Computed values

| formula | space group | theory | O-site V_zz [×10²¹ V/m²] | O quadrupolar asymmetry parameter η_Q | magnitude of the O quadrupole coupling constant [MHz] | max. NQR freq. (O) [MHz] | F-site V_zz [×10²¹ V/m²] | F quadrupolar asymmetry parameter η_Q |
|---|---|---|---|---|---|---|---|---|
| Sr2Ti2Sb2OF2 | I4/mmm | r2SCAN | -1.98 | 0.36 | 1.23 | 0.359 | 0.65 | 0.13 |